First-principles data

Ta₃CoB₇ (Cmcm, no. 63)
functional: r2SCAN
energy above hull (E_hull): 79 meV atom⁻¹
E_coh: 7.13 eV per atom
N(EF): 0.34 per eV per atom
Sommerfeld parameter γ from the bare DOS at EF: 8.8 mJ/(mol K²)
density: 11.43 g/cm^3
E_form (SOC): -0.591 eV per atom

HfRu₃Ga₂ (P-3m1, no. 164)
functional: r2SCAN
energy above hull (E_hull): 0.0 meV atom⁻¹
E_coh: 5.74 eV per atom
N(EF): 0.59 per eV per atom
Sommerfeld parameter γ from the bare DOS at EF: 8.28 mJ/(mol K²)
density: 11.8 g/cm^3
E_form (SOC): -0.585 eV per atom

ScFeC₂ (Amm2, no. 38)
functional: r2SCAN
energy above hull (E_hull): 74 meV atom⁻¹
E_coh: 6.24 eV per atom
N(EF): 0.33 per eV per atom
Sommerfeld parameter γ from the bare DOS at EF: 3.08 mJ/(mol K²)
density: 4.87 g/cm^3

HfCu₂Ga₂ (P4/nmm, no. 129)
functional: r2SCAN
energy above hull (E_hull): 83 meV atom⁻¹
E_coh: 4.23 eV per atom
N(EF): 0.36 per eV per atom
Sommerfeld parameter γ from the bare DOS at EF: 4.25 mJ/(mol K²)
density: 9.79 g/cm^3
E_form (SOC): -0.260 eV per atom

TiTaCr (Imma, no. 74)
functional: r2SCAN
energy above hull (E_hull): 186 meV atom⁻¹
E_coh: 5.19 eV per atom
N(EF): 1.21 per eV per atom
Sommerfeld parameter γ from the bare DOS at EF: 8.58 mJ/(mol K²)
density: 9.53 g/cm^3
E_form (SOC): 0.177 eV per atom

Sc₆ZnIn₅ (Cmmm, no. 65)
functional: r2SCAN
energy above hull (E_hull): 18 meV atom⁻¹
E_coh: 3.65 eV per atom
N(EF): 0.49 per eV per atom
Sommerfeld parameter γ from the bare DOS at EF: 14.0 mJ/(mol K²)
density: 5.81 g/cm^3

Hf3Rh2Pd (P4/mmm)
functional: r2SCAN
energy above hull (E_hull): 73 meV atom⁻¹
E_coh: 6.46 eV per atom
N(EF): 0.78 per eV per atom
Sommerfeld parameter γ from the bare DOS at EF: 10.98 mJ/(mol K²)
density: 13.38 g/cm^3
E_form (SOC): -0.791 eV per atom

Mn₄FeAl₅ (P4/mmm, no. 123)
functional: r2SCAN
energy above hull (E_hull): 12 meV atom⁻¹
E_coh: 3.85 eV per atom
N(EF): 0.46 per eV per atom
Sommerfeld parameter γ from the bare DOS at EF: 10.9 mJ/(mol K²)
density: 4.99 g/cm^3